Calculations on Ba2NSbZn (No. 11) with r²SCAN+rVV10 yield an elastic stiffness constant C44 of 29.6 GPa, an elastic stiffness constant C55 of 21.8 GPa, an elastic stiffness constant C66 of 22.3 GPa, an elastic stiffness constant C15 of 3.8 GPa, an elastic stiffness constant C25 of 0.6 GPa and an elastic stiffness constant C35 of 6.0 GPa.
With r²SCAN+rVV10, we obtain for SiPF (P3m1) an elastic stiffness constant C11 of 146 GPa, an elastic stiffness constant C12 of 27.6 GPa, an elastic stiffness constant C13 of 5.4 GPa, an elastic stiffness constant C33 of 24.1 GPa, an elastic stiffness constant C44 of 6.4 GPa and an elastic stiffness constant C14 of 1.0 GPa.
Calculations on Ag3S8Sc3Ti (No. 166) with r2SCAN meta-GGA yield an elastic stiffness constant C11 of 132 GPa, an elastic stiffness constant C12 of 43.7 GPa, an elastic stiffness constant C13 of 46.5 GPa, an elastic stiffness constant C33 of 87.0 GPa, an elastic stiffness constant C44 of 1.3 GPa and an elastic stiffness constant C14 of -2.5 GPa.
Calculations on F13Sb2 (No. 2) with r²SCAN+rVV10 yield an elastic stiffness constant C24 of -2.8 GPa, an elastic stiffness constant C25 of -1.8 GPa, an elastic stiffness constant C26 of 0.5 GPa, an elastic stiffness constant C34 of 5.5 GPa, an elastic stiffness constant C35 of -3.2 GPa and an elastic stiffness constant C36 of -3.0 GPa.
Calculations on TlSb3F18 (P-3) with r²SCAN+rVV10 yield an elastic stiffness constant C15 of -3.5 GPa.
Calculations on Ni2Rh3Pt4 (C2/m) with r2SCAN meta-GGA yield an elastic stiffness constant C11 of 361 GPa, an elastic stiffness constant C12 of 198 GPa, an elastic stiffness constant C13 of 143 GPa, an elastic stiffness constant C22 of 338 GPa, an elastic stiffness constant C23 of 198 GPa and an elastic stiffness constant C33 of 385 GPa.
With r2SCAN meta-GGA, we obtain for CCrGaMn2 (No. 123) an elastic stiffness constant C11 of 306 GPa, an elastic stiffness constant C12 of 44.5 GPa, an elastic stiffness constant C13 of 67.0 GPa, an elastic stiffness constant C33 of 353 GPa, an elastic stiffness constant C44 of 85.3 GPa and an elastic stiffness constant C66 of 66.9 GPa.
With r²SCAN+rVV10, we obtain for AgBi5Te8 (F-43m) an elastic stiffness constant C11 of 46.8 GPa, an elastic stiffness constant C12 of 40.0 GPa and an elastic stiffness constant C44 of 6.2 GPa.
With r2SCAN meta-GGA, we obtain for Ag4F3Se (No. 139) an elastic stiffness constant C11 of 105 GPa, an elastic stiffness constant C12 of 57.9 GPa, an elastic stiffness constant C13 of 65.3 GPa, an elastic stiffness constant C33 of 141 GPa, an elastic stiffness constant C44 of 1.5 GPa and an elastic stiffness constant C66 of 3.1 GPa.
With r2SCAN meta-GGA, we obtain for BaPt2S4 (P21/m) an elastic stiffness constant C11 of 97.7 GPa, an elastic stiffness constant C12 of 45.1 GPa, an elastic stiffness constant C13 of 42.4 GPa, an elastic stiffness constant C22 of 117 GPa, an elastic stiffness constant C23 of 33.7 GPa and an elastic stiffness constant C33 of 66.1 GPa.
With r²SCAN+rVV10, we obtain for BaS4Y2 (No. 63) an elastic stiffness constant C11 of 128 GPa, an elastic stiffness constant C12 of 43.9 GPa, an elastic stiffness constant C13 of 37.9 GPa, an elastic stiffness constant C22 of 98.5 GPa, an elastic stiffness constant C23 of 55.6 GPa and an elastic stiffness constant C33 of 100 GPa.
With r2SCAN meta-GGA, we obtain for Al3B4EuO12 (No. 5) an elastic stiffness constant C46 of -3.4 GPa.
Calculations on F8Ge2Mo (No. 2) with r²SCAN+U+rVV10 yield an elastic stiffness constant C24 of -3.2 GPa, an elastic stiffness constant C25 of 6.4 GPa, an elastic stiffness constant C26 of -2.3 GPa, an elastic stiffness constant C34 of -11.5 GPa, an elastic stiffness constant C35 of 3.5 GPa and an elastic stiffness constant C36 of -3.9 GPa.
Calculations on HfO8SrV2 (No. 12) with r2SCAN meta-GGA yield an elastic stiffness constant C11 of 72.3 GPa, an elastic stiffness constant C12 of 43.7 GPa, an elastic stiffness constant C13 of 28.6 GPa, an elastic stiffness constant C22 of 168 GPa, an elastic stiffness constant C23 of 56.1 GPa and an elastic stiffness constant C33 of 110 GPa.
With r2SCAN meta-GGA, we obtain for Ca4PtAgAu2 (R-3m) an elastic stiffness constant C11 of 84.2 GPa, an elastic stiffness constant C12 of 42.7 GPa, an elastic stiffness constant C13 of 36.1 GPa, an elastic stiffness constant C33 of 94.6 GPa, an elastic stiffness constant C44 of 20.9 GPa and an elastic stiffness constant C14 of -1.9 GPa.
With r2SCAN meta-GGA, we obtain for PtSc2 (No. 62) an elastic stiffness constant C44 of 26.7 GPa, an elastic stiffness constant C55 of 20.0 GPa and an elastic stiffness constant C66 of 39.3 GPa.
Calculations on Cu2HgI4 (P-42m) with r²SCAN+rVV10 yield an elastic stiffness constant C11 of 35.3 GPa, an elastic stiffness constant C12 of 24.4 GPa, an elastic stiffness constant C13 of 21.6 GPa, an elastic stiffness constant C33 of 32.1 GPa, an elastic stiffness constant C44 of 12.0 GPa and an elastic stiffness constant C66 of 15.7 GPa.
With r²SCAN+U, we obtain for F6NbV (No. 2) an elastic stiffness constant C44 of 36.1 GPa, an elastic stiffness constant C55 of 29.3 GPa, an elastic stiffness constant C66 of 27.2 GPa, an elastic stiffness constant C14 of -17.8 GPa, an elastic stiffness constant C15 of 3.7 GPa and an elastic stiffness constant C16 of 1.1 GPa.
Calculations on Fe2Ir (No. 63) with r2SCAN meta-GGA yield an elastic stiffness constant C11 of 333 GPa, an elastic stiffness constant C12 of 167 GPa, an elastic stiffness constant C13 of 188 GPa, an elastic stiffness constant C22 of 369 GPa, an elastic stiffness constant C23 of 94.4 GPa and an elastic stiffness constant C33 of 398 GPa.
With r2SCAN meta-GGA, we obtain for Co3Ni (No. 194) an elastic stiffness constant C11 of 391 GPa, an elastic stiffness constant C12 of 172 GPa, an elastic stiffness constant C13 of 120 GPa, an elastic stiffness constant C33 of 446 GPa and an elastic stiffness constant C44 of 99.9 GPa.
With r2SCAN meta-GGA, we obtain for CrFe2CoP2 (Pmc21) an elastic stiffness constant C11 of 233 GPa, an elastic stiffness constant C12 of 78.0 GPa, an elastic stiffness constant C13 of 96.6 GPa, an elastic stiffness constant C22 of 337 GPa, an elastic stiffness constant C23 of 91.7 GPa and an elastic stiffness constant C33 of 278 GPa.
With r2SCAN meta-GGA, we obtain for BaCa6O(AsO4)4 (R-3m) an elastic stiffness constant C11 of 154 GPa, an elastic stiffness constant C12 of 86.5 GPa, an elastic stiffness constant C13 of 53.4 GPa, an elastic stiffness constant C33 of 137 GPa, an elastic stiffness constant C44 of 41.7 GPa and an elastic stiffness constant C14 of -6.8 GPa.
With r²SCAN+rVV10, we obtain for Te6V2Zr (No. 12) an elastic stiffness constant C46 of 7.5 GPa.
With r2SCAN meta-GGA, we obtain for Au4YZn6 (No. 187) an elastic stiffness constant C11 of 118 GPa, an elastic stiffness constant C12 of 96.6 GPa, an elastic stiffness constant C13 of 103 GPa, an elastic stiffness constant C33 of 141 GPa and an elastic stiffness constant C44 of 20.0 GPa.